Calculated properties

r2SCAN predicts that LiIn2F7 [Cmme] has a crystallographic density D_x of 3.83 g cm⁻³, an energy relative to competing phases of 29 meV/atom and a cohesive energy of the solid of 4.11 eV/atom.
r²SCAN+D4 predicts that I2O5 (iodine(V) oxide) [Pbcn] has a crystallographic density D_x of 5.21 g cm⁻³ and an energy relative to competing phases of 42 meV/atom. As measured, I2O5 (P21/c) has a density of 4.98 g/cm³ (298 K).
r²SCAN+rVV10 gives Sr2Mg7As6 [P-3m1] a crystallographic density D_x of 3.75 g cm⁻³, an energy relative to competing phases of 11 meV/atom and a cohesive energy of the solid of 3.35 eV/atom.
r²SCAN+rVV10 gives Cs2AgNbS4 [Fddd] a crystallographic density D_x of 3.89 g cm⁻³ and a cohesive energy of the solid of 4.21 eV/atom.
r²SCAN+rVV10 predicts that Ca2N [P63/mmc] has a crystallographic density D_x of 2.17 g cm⁻³, an energy relative to competing phases of 14 meV/atom, a cohesive energy of the solid of 3.99 eV/atom and a DOS at E_F of 0.26 per eV per atom.
r²SCAN+rVV10 gives KBa4Bi3O [I4/mcm] a crystallographic density D_x of 6.06 g cm⁻³, an energy relative to competing phases of -40 meV/atom and a cohesive energy of the solid of 3.75 eV/atom.
r2SCAN predicts that NaTi2SbO6 [R3] has a crystallographic density D_x of 4.71 g cm⁻³, an energy relative to competing phases of 48 meV/atom and a cohesive energy of the solid of 5.62 eV/atom.
r2SCAN gives CaSn2Cl6 [Amm2] a crystallographic density D_x of 3.43 g cm⁻³, an energy relative to competing phases of 19 meV/atom and a cohesive energy of the solid of 3.48 eV/atom.